| Formula | Symmetry | System | Method | Remark | Result | experimental value |
|---|---|---|---|---|---|---|
| rhombohedral La2FeRu3 | R-3m | 99Ru Mössbauer spectrum | DFT-r2SCAN | - | isomer shift (IS) at the Ru site relative to Ru metal 0.04 mm/s; electric quadrupole interaction parameter eQV_zz for ruthenium -0.66 mm/s; main component Vzz of the EFG tensor at Ru -8.48 ×10²¹ V/m²; EFG asymmetry parameter η at the Ru site 0.22 | - |
| V2Co2Pt | P4/mbm | - | DFT-r2SCAN | - | ratio of absorption cross-section to particle volume for a small sphere suspended in water at wavelengths of 400 to 700 nm 6.2 μm²/μm³; ratio of absorption cross-section to particle volume for a small sphere suspended in water at wavelengths of 700 to 1350 nm 2.6 μm²/μm³ | - |
| Ia-3 Y2O3(110) on Fm-3m HfO2(110) | - | - | r²SCAN+rVV10 with HSE06 band edges | - | valence band lineup (Y2O3 measured from HfO2) -0.74 eV; conduction band lineup (Y2O3 measured from HfO2) -0.49 eV | - |
| tetragonal Sr2Rh4Ge3Sb | P-4m2 | - | DFT-r2SCAN | - | n(Rh 4d) per atom summed over filled states 8.5; rhodium 4d band centre (filled states only, Fermi level at zero) -2.73 eV; n(Ge 4s) per atom summed over filled states 1.5; germanium 4s band centre (filled states only, Fermi level at zero) -9.08 eV; n(Ge 4p) per atom summed over filled states 2.9; germanium 4p band centre (filled states only, Fermi level at zero) -3.43 eV | - |
| hexagonal Ca3GaN3 | P6_3/m | - | DFT-r2SCAN | - | unsigned quadrupole coupling constant (QCC) of Ga 83.1 MHz; maximum gallium nuclear quadrupole resonance (NQR) frequency 41.6 MHz; main component Vzz of the EFG tensor at N 3.84 ×10²¹ V/m²; EFG asymmetry parameter η at the N site 0.58; unsigned quadrupole coupling constant (QCC) of N 1.90 MHz; maximum nitrogen nuclear quadrupole resonance (NQR) frequency 1.70 MHz | - |
| Ba2FeTaO6 | P4/mmm | P4/mmm order with 67% unlike pairs | mBEEF | not the ground state | maximum spin magnetic moment on a single atom 4.145 Bohr magnetons | - |
| orthorhombic Sr6In2Ga | Fmmm | - | DFT-r2SCAN | - | L* 82; color coordinate a* 0.00; colour coordinate b* 18; chroma C* 18 | - |
| orthorhombic HfTi2N | Cmmm | - | PBEsol + spin-orbit coupling | - | intrinsic resistivity at 300 K 19.0 μΩ cm | - |
| cubic MnAlCr4S8 | F-43m | - | DFT-r2SCAN | - | ε2^inter(3 eV) 5.6; ε2^inter(5 eV) 7.8 | - |
| K2HgSiSe4 | I-42m | -1.2% uniaxial strain along [001] | DFT-PBEsol | - | strain energy 0.818 meV atom⁻¹; uniaxial stress (+ tensile, − compressive) -0.818 GPa | - |
| tetragonal Nb3Te2 | I4/mmm | - | rev-vdW-DF2 | - | frequency of the lowest Γ-point optical mode (negative values denote imaginary frequencies) 50.81 cm-1 | - |
| tetragonal TiPdPt14 | P4/mmm | - | DFT-r2SCAN | - | density of states at the Fermi energy 1.30 per eV per atom | - |
| orthorhombic Ba5ZrN4F2 | Amm2 | - | r²SCAN + spin-orbit coupling | The undoped crystal's own electrons and holes change the coefficient by 10 μV/K or more up to 10¹⁸ per cm³ at 900 K, and the second set's often at heavier doping and lower temperature too. Those values hang on the gap, and on giving electrons and holes the same relaxation time. r2SCAN usually makes a gap too narrow. HSE06 gives these bands a gap of 1.81 eV | S (undoped, 900 K) -326 μV/K | - |
| tetragonal Mg3ZnO4 | P4/mmm | - | DFT-r2SCAN | - | average electron effective mass 0.36 mₑ | - |
| hexagonal AuInSn | P6_3mc | - | AM05 | - | calculated E_gap 0.00 eV | - |
| triclinic Pd(AsF6)2 | P-1 | - | r²SCAN+rVV10 | - | elastic stiffness C11 47.7 GPa; elastic stiffness C12 13.5 GPa; elastic stiffness C13 17.2 GPa; elastic stiffness C22 61.1 GPa; elastic stiffness C23 20.1 GPa; elastic stiffness C33 42.3 GPa | - |
| trigonal Mg2TeSe | P3m1 | interstitial Te, defect formation energy minimized over growth conditions | r²SCAN+rVV10 with HSE06 band edges | - | defect formation energy ΔHD,q (q = +3, EF = EV) 1.54 eV; defect formation energy ΔHD,q (q = +2, EF = EV) 1.24 eV; defect formation energy ΔHD,q (q = +1, EF = EV) 1.49 eV; defect formation energy ΔHD,q (q = 0, EF = EV) 2.03 eV; defect formation energy ΔHD,q (q = -1, EF = EV) 4.39 eV | - |
| orthorhombic Sc(SeO3)Br | Pnma | - | DFT-r2SCAN | - | n(Sc 3d) per atom summed over filled states 1.2; barycentre of the filled part of the Sc 3d band referenced to the valence band edge Ev -2.98 eV; n(Se 4p) per atom summed over filled states 2.1; barycentre of the filled part of the Se 4p band referenced to the valence band edge Ev -5.16 eV; n(Br 4p) per atom summed over filled states 5.5; barycentre of the filled part of the Br 4p band referenced to the valence band edge Ev -0.91 eV | - |
| monoclinic CuNb3O8 | P2_1/c | - | DFT-r2SCAN | - | bandgap (r2SCAN, SOC not included) 0.85 eV | band gap 1.3 eV (300 K) |
| orthorhombic Na2AgHgCl5 | Cmc2_1 | - | r²SCAN+rVV10 | - | n(Ag 4d) per atom summed over filled states 9.9; barycentre of the filled part of the Ag 4d band referenced to the valence band edge Ev -1.64 eV; n(Hg 5d) per atom summed over filled states 10; barycentre of the filled part of the Hg 5d band referenced to the valence band edge Ev -5.76 eV; n(Cl 3p) per atom summed over filled states 5.7; barycentre of the filled part of the Cl 3p band referenced to the valence band edge Ev -2.33 eV | - |
| Mg2Mn(PO4)2 | P21/c | at 600 K | r²SCAN+U | - | 50% quantile of the κL-weighted phonon frequency distribution 70 cm-1; 90% quantile of the κL-weighted phonon frequency distribution 206 cm-1 | - |
| CaPb2P2 | P63/mmc | - | r²SCAN+rVV10 | - | energy separation between the two highest valence bands 0.79 eV | - |
| Sc5Ru6Sn | Cmmm | - | DFT-r2SCAN | - | ε2^inter(0.5 eV) 90; ε2^inter(0.75 eV) 38; ε2^inter(1 eV) 16; ε2^inter(1.25 eV) 9.1; ε2^inter(1.5 eV) 7.7; ε2^inter(2 eV) 10 | - |
| orthorhombic ScNiGa2 | Cmcm | - | DFT-r2SCAN | - | elastic stiffness C11 215 GPa; elastic stiffness C12 65.8 GPa; elastic stiffness C13 111 GPa; elastic stiffness C22 201 GPa; elastic stiffness C23 65.3 GPa; elastic stiffness C33 181 GPa | - |
| non-crystalline Hf0.58Zr0.23La0.19O1.905 | - | - | r²SCAN+rVV10 | a learned potential made the glass; this method failed its lab check; its conductivities tend to be low | Allen–Feldman thermal conductivity κAF at T = 600 K 0.921 W/mK | - |
| rhombohedral CaIn2N2 | R-3m | - | DFT-r2SCAN | - | solar absorptance of an opaque sample 65 %; light transmittance τv of a 10 nm layer 44 %; width of the hyperbolic region 0.00 eV; average interband ε₂ between 800 and 2500 nm 6.0 | - |
| monoclinic TlAuSnS3 | P2_1/m | - | r²SCAN+rVV10 | - | electron effective mass along [010] 0.34 mₑ; electron effective mass along the c axis 0.62 mₑ; electron effective mass perpendicular to the bc plane 2.3 mₑ | - |
| monoclinic Sr2Sb2O2Te3 | C2/m | holes | r²SCAN + spin-orbit coupling | The undoped crystal's own electrons and holes change the coefficient by 10 μV/K or more up to 10¹⁹ per cm³ at 600 K and up to 10¹⁹ at 900 K, and the second set's often at heavier doping and lower temperature too. Those values hang on the gap, and on giving electrons and holes the same relaxation time. r2SCAN usually makes a gap too narrow. HSE06 gives these bands a gap of 0.53 eV | thermopower S with 1e+19 carriers/cm³ at 600 K 263 μV/K; thermopower S with 1e+20 carriers/cm³ at 600 K 137 μV/K | - |
| Li2Sr3Sc2O5S2 | I4/mmm | (105) surface | DFT-r2SCAN | - | surface energy σ 0.88 J m-2 | - |
| orthorhombic PrPtAl | Pnma | - | DFT-r2SCAN | - | width of the hyperbolic region 0.00 eV; average interband ε₂ between 800 and 2500 nm 47 | - |
| C2/m As2Te3(001) on I-42d CuGaS2(110) | - | - | r²SCAN+rVV10 | - | work of separation 0.26 J m-2; shortest interatomic distance across the interface 2.44 angstrom; interface dipole barrier -0.57 eV | - |
| BaFe2P4O14 | C2/c | - | PBEsol+SOC | not the ground state | magnetic moment per atom 0.48 μB/atom | - |